| Compound | Symmetry | Method | Theoretical excess of the optical onset over the energy gap [eV] | Optical absorption edge at 10 μm⁻¹ (direct transitions only) [eV] | α<sub>direct</sub> at λ = 589 nm [per μm] | Ideal PCE at 0.5 μm absorber thickness (direct transitions only) [%] |
|---|---|---|---|---|---|---|
| trigonal ThAu<sub>2</sub>P<sub>2</sub> | P-3m1 | r2SCAN shifted to the HSE06 gap | 0.60 | 1.18 | 64 | 8.3 |